Calculated properties

According to r2SCAN+rVV10, NiO (100)/LiF (100) has a work of separation of 1.33 J m⁻², a shortest distance across the interface of 2.09 Å and an interfacial dipole of 0.549 eV.